Rb3CePu2O9 [Cm] by r2SCAN → electron density of states mass 7.7 m_e, effective density of conduction states at 300 K 5.4e+20 per cm³, distance to the next conduction band of its spin 0.16 eV, distance to the conduction bottom of the other spin 0.55 eV, hole mass 5.8 m_e, hole density of states mass 7.8 m_e
La2Ni2O5 [P42/m] by r2SCAN+U → static dielectric constant 15.5
Ni6CuZn [P-6m2] by r2SCAN → interband ε2 (0.5 eV) 98, interband ε2 (0.75 eV) 64, interband ε2 (1 eV) 43, interband ε2 (1.25 eV) 28, interband ε2 (1.5 eV) 22, interband ε2 (2 eV) 18
ZnMn2GaO6 [P1] by r2SCAN+U → hole mass (at 19° from the normal to the ac plane) 0.62 m_e, hole mass (at 10° from [1−10]) 1.3 m_e, hole mass (at 20° from [10−1]) 4.1 m_e
Ca2RuNiGe2 [P-4m2] by AM05 → formation energy -0.52 eV/atom
Sc2Ti4O9 [P-3c1] by r2SCAN (remark: the magnetic order is undecided) → largest atomic moment 0.62 μB, magnetisation 0.15 T, size of the spin polarisation at Fermi level 82 %
WIr/α-Ga2O3(0001) by r2SCAN with HSE06 band edges (remark: this method failed its lab check) → electron barrier 0.68 eV, hole barrier 3.95 eV
Sn2P2S6 [Pc] by r2SCAN+rVV10 → nearest neighbours (P–S) 2.01 Å, nearest neighbours (Sn–S) 2.70 Å
Ti2NbCu2Zn5 [P4/mbm] by r2SCAN → interband ε2 (3 eV) 13, interband ε2 (5 eV) 10
Sc3AgIn2 [P4/mmm] by r2SCAN → Neel temperature 136 K, mean field temperature 244 K, Curie Weiss temperature 241 K, magnon bandwidth 735 meV
MgCu2Zn2 [R-3m] by r2SCAN → interband ε2 (0.5 eV) 21, interband ε2 (0.75 eV) 15, interband ε2 (1 eV) 9.6, interband ε2 (1.25 eV) 7.1, interband ε2 (1.5 eV) 6.8, interband ε2 (2 eV) 16
α-SnO [P4/nmm], oxygen–tin divacancy (v_O–v_Sn) by HSE06 (remark: shallow levels aren't counted) → only stable charge 0 e
orthorhombic perovskite PrInO3, Sn atom occupying an In lattice site (Sn_In), at the chemical potential limit most favorable to the defect by r2SCAN with HSE06 band edges (remark: further charges may be stable) → formation energy with Fermi level at valence band top (charge +1) -2.77 eV, formation energy with Fermi level at valence band top (charge -1) 5.94 eV
In3Sb2 [P-3m1] by r2SCAN+rVV10 → electrons per atom (filled shells, In 5s) 1.4, band centre from the Fermi level (filled shells, In 5s) -4.66 eV, electrons per atom (filled shells, In 5p) 1.5, electrons per atom (filled shells, Sb 5s) 1.6, band centre from the Fermi level (filled shells, Sb 5s) -9.35 eV, electrons per atom (filled shells, Sb 5p) 3.4
GaP(110)/GaSb(110) junction by r2SCAN+rVV10 with HSE06 band edges → valence offset (film less substrate) -0.69 eV, conduction offset (film less substrate) 0.91 eV
NdNi2As2 [P4/nmm] by r2SCAN → shear modulus 58.0 GPa, Young's modulus 151 GPa, Poisson ratio 0.30, density 8.27 g/cm³, hydrostatic bulk modulus 129 GPa, universal anisotropy index 0.13